DFT results

| Formula | Method | Remark | Vibrational entropy at 300 K [k_B per atom] | Zero-point energy [meV/atom] |
|---|---|---|---|---|
| amorphous Zr–Al–O–N (27.1 at.% Zr, 13.3 at.% Al, 30.4 at.% O and 29.2 at.% N) | r2SCAN+rVV10 | a learned potential made the glass | 2.06 | 75.6 |
| amorphous FeP (atomic ratio Fe:P = 82:18) | r2SCAN | a learned potential made the glass; some cells are partly ordered | 3.43 | 39.6 |
| amorphous Ti₁₃.₉Al₁₃.₁Hf₈.₅O₆₄.₅ | r2SCAN+rVV10 | a learned potential made the glass | 1.98 | 78.7 |
| amorphous Fe50Co31B10W9 | r2SCAN | a learned potential made the glass; some cells are partly ordered | 3.36 | 42.1 |